formula	space group	theory	result
MnNi2Li	Fm-3m	MACE-MPA-0 (machine-learned potential)	unit cell volume (16 atoms) 189.3 Å³
NaInGa2S4	I4/m	r2SCAN+rVV10	unit cell volume 368.8 Å³; number of formula units Z 2
BaRuSbO6	P312	DFT (r2SCAN)	unit-cell volume (Z = 1) 139.2 Å³; volume per atom 15.47 Å³
Cu12Al17	I-43m	DFT (r2SCAN)	unit cell volume 794.0 Å³; number of atoms in the cell 58; volume per atom 13.69 Å³
BaOsPdAs2	I4/mmm	DFT (PBE)	unit cell volume 443.0 Å³; number of formula units Z 4; volume per atom 22.15 Å³
InB3N4	P-43m	MACE-MPA-0 (machine-learned potential)	unit cell volume 65.13 Å³; number of atoms in the cell 8; volume per atom 8.141 Å³
NaBa3BiO6	R-3c	DFT (r2SCAN)	cell volume V (hexagonal axes) 1142 Å³; number of formula units Z 6
LaNi2Sn	Pnma	DFT (r2SCAN)	unit cell volume (16 atoms) 314.2 Å³
Mg2SnS	R-3m	DFT (r2SCAN)	cell volume (hexagonal axes) 252.1 Å³; number of atoms in the cell 12; volume per atom 21.01 Å³
CuRhNi2Al2	Amm2	DFT (r2SCAN)	unit cell volume 146.5 Å³; number of atoms in the cell 12
Hg3GaBr4	P-1	r2SCAN+rVV10	cell volume V (16 atoms) 476.6 Å³; volume per atom 29.79 Å³
ZrPd3Au2	Cmmm	EAM (force field)	unit cell volume 205.5 Å³; number of atoms in the cell 12